Calculated properties

According to PET-OMAD-S (machine-learned potential), intermetallic Ag₃Cu₃Sn₂ [Pmm2, #25] has a unit cell volume of 128.7 Å³ and a number of atoms in the cell of 8.
At the DFT-PBEsol level, magnesium zinc oxide (MgZn₂O₃) [I4̄m2, #119] shows a unit cell volume (12 atoms) of 142.2 Å³.